DFT results

| Crystal | Space group | Case | Theory | Remark | Result | experiment |
|---|---|---|---|---|---|---|
| Ta2TiWCo8 | P-4m2, No. 115 | at a pressure of 4 GPa | EAM (force field) | - | volume 12.7 Å³/atom | - |
| antiperovskite Ca3PbO | - | (111) surface, terminated by half a plane of O over Ca3Pb | r²SCAN | - | tensile surface stress averaged over directions -0.5 N/m | - |
| 4Hb-TaSe2 | - | Na_Ta (site 2 of 2), 25% Na-doped | HISS | - | density of states within about 0.4 eV of the Fermi level 0.449 states/eV per atom | - |
| orthorhombic BiSbSe3 | Pnma | (100) surface | r2SCAN+rVV10 | - | surface ionization energy 5.47 eV | - |
| Ag2ZrTeO6 | R-3 | - | r²SCAN | - | rms displacement at 298 K (O, c) 0.096 Å; rms displacement at 298 K (O, perpendicular to c) 0.086 Å | - |
| Ca2YNbO6 | P21/c | holes | r2SCAN + spin-orbit coupling | - | Seebeck coefficient at 900 K (doping 1e+18 per cm³) 863 μV/K; Seebeck coefficient at 900 K (doping 1e+19 per cm³) 664 μV/K; Seebeck coefficient at 900 K (doping 1e+20 per cm³) 466 μV/K; Seebeck coefficient at 900 K (doping 1e+21 per cm³) 268 μV/K | - |
| Tl2AlF5 | Cmcm, No. 63 | n-type conduction | r2SCAN + spin-orbit coupling | - | Seebeck coefficient at 600 K (doping 1e+18 per cm³) -586 μV/K; Seebeck coefficient at 600 K (doping 1e+19 per cm³) -390 μV/K; Seebeck coefficient at 600 K (doping 1e+20 per cm³) -206 μV/K; Seebeck coefficient at 600 K (doping 1e+21 per cm³) -68 μV/K | - |
| ScMo2C2H | P-3m1 | - | r²SCAN | - | net magnetic moment 0.00 μB/atom | - |
| Rh2HfGa | Fm-3m, No. 225 | - | r²SCAN | - | absorption of a small sphere in water (400 to 700 nm) 10 μm²/μm³; absorption of a small sphere in water (700 to 1350 nm) 5.9 μm²/μm³ | - |
| TaAlSeCl4 | C2, No. 5 | lattice fixed to that of TaGaSeCl4 | LMBJ | - | computed smallest direct gap 1.245 eV | - |
| Fe2InSnO6 | P1, No. 1 | evaluated at temperature T = 300 K | r2SCAN+U | - | lattice thermal conductivity (a) 8.0 W/(m K); lattice thermal conductivity (b) 8.5 W/(m K); lattice thermal conductivity (c) 8.0 W/(m K) | - |
| YCuSe2 | P-421m | - | r²SCAN | - | energy above hull 57 meV/atom; cohesive energy 4.64 eV/atom; density 5.53 g/cm³ | YCuSe2 (trigonal, P-3): density 5.57 g/cm³ (X-ray) |
| Sc2Ni3Be | P63/mmc | - | anisotropic Eliashberg theory in r2SCAN | - | superconducting temperature by anisotropic Eliashberg theory in r2SCAN, with any correction for spin-orbit coupling 0.1 K | - |
| SrFeAl9 | P6_3/mmc, No. 194 | - | r²SCAN | - | interband ε2 (0.5 eV) 65; interband ε2 (0.75 eV) 39; interband ε2 (1 eV) 34; interband ε2 (1.25 eV) 46; interband ε2 (1.5 eV) 41; interband ε2 (2 eV) 29 | - |
| Ag2SnCl6 | R-3, No. 148 | - | DD-PBE0 | - | computed smallest direct gap 4.076 eV | - |
| Pm2ScRhO6 | P2_1/c, No. 14 | - | HSE06 | 4f levels left out | computed band gap 3.62 eV | - |
| Ta5Mo4Mn | P4/mmm | - | r²SCAN | - | superconducting temperature at other mu star (0.10) 0.00 K; superconducting temperature at other mu star (0.16) 0.00 K | - |
| Ba2TiSnO6 | Fm-3m, No. 225 | La_Ba | r2SCAN with HSE06 band edges | further charges may be stable | transition level above valence band (+1/0) 3.74 eV; transition level below conduction band (+1/0) 0.74 eV | - |
| TaIrPdNi | I-4m2 | - | RPA@r2SCAN | - | formation energy -0.46 eV/atom | - |
| La3BiO6 | R-3, No. 148 | - | r²SCAN | - | shear modulus 41 GPa; Young's modulus 110 GPa | - |
| Ca4PtBiO | I4mm | - | r2SCAN+rVV10 | - | field gradient Vzz (Bi) 4.87 ×10²¹ V/m²; field gradient's asymmetry (Bi) 0.00; quadrupole coupling size (Bi) 49.7 MHz; highest NQR line (Bi) 8.29 MHz; field gradient Vzz (O) 1.93 ×10²¹ V/m²; field gradient's asymmetry (O) 0.00 | - |
| Y2Pd2CdHgGe4 | C222 | - | LAK | doubtful: it includes the strain energy of another functional's geometry | formation energy -0.35 eV/atom | - |
| ordered Sn0.5Ge0.5S | Pmm2, No. 25 | - | r²SCAN | - | states at the Fermi level 0.022 per eV per atom | - |
| Rh2S3 | R-3c, No. 167 | - | r²SCAN | - | highest phonon frequency 425 cm-1; mean phonon frequency 274 cm-1; Debye temperature of the mean phonon frequency 525 K; widest phonon gap 52 cm-1; zero point energy 50.9 meV/atom; isochoric specific heat at 298 K 0.353 J/(g K) | - |
| Cu2CoSiO5 | C2/m, No. 12 | - | r2SCAN+U | - | largest atomic moment 2.60 μB; magnetisation 0.00 T; lead of parallel spins over the best other order -10 meV per magnetic atom | - |
| La3CoGa3Si2 | P-62m | - | r²SCAN | - | states at the Fermi level per eV per atom of its element (La 5d) 0.44; states at the Fermi level per eV per atom of its element (La 4f) 0.038; states at the Fermi level per eV per atom of its element (Co 3d) 0.42; states at the Fermi level per eV per atom of its element (Ga 4s) 0.014; states at the Fermi level per eV per atom of its element (Ga 4p) 0.12; states at the Fermi level per eV per atom of its element (Si 3p) 0.084 | - |
| CH3O3PSn | P2_1/c, No. 14 | - | r2SCAN+rVV10 | - | energy above hull 0.0 meV/atom; cohesive energy 4.58 eV/atom; density 3.19 g/cm³; formation energy with spin-orbit coupling -1.214 eV/atom | - |
| Fe2(C2O4)(HPO4)2·2H2O | P-1 | - | r2SCAN+U+rVV10 | - | electron density of states mass 25 m_e; effective density of conduction states at 300 K 3.2e+21 per cm³; distance to the next conduction band of its spin 0.02 eV; hole mass 20 m_e; hole mass within layers 16 m_e; hole density of states mass 20 m_e | - |
| Ag2SnSSe2 | Cmc21 | - | B3PW91 | - | computed band gap 1.25 eV | - |
| C14H12Cl6Si2 | P-1 | +1.5% biaxial strain in the (001) plane | HSE06+BSE | - | binding energy of the lowest direct exciton 1.949 eV; energy of the lowest bright exciton 4.317 eV; refractive index at 589 nm with excitons 1.830 | - |
| CuHgO2 | P2_1/c, No. 14 | - | r2SCAN+U | - | net magnetic moment 0.00 μB/atom | - |
| InCrO4 | Cmcm, No. 63 | evaluated at temperature T = 300 K | r2SCAN+U | - | isochoric heat capacity 2.37 MJ/(m³ K) | - |